First-principles data

When La2PtRhP2 (space group P-6m2) is calculated with SevenNet-l3i5 (machine-learned potential), the volume of the unit cell is 126.7 Å³ and the number of atoms in the cell is 6.

We ran LDA on tetragonal TiZr2Zn (space group P4/mmm) (remark: doubtful: it relaxed to a cell whose proportions differ from the given one's by over 8%) and found that its unit cell volume (Z = 1) is 73.06 Å³.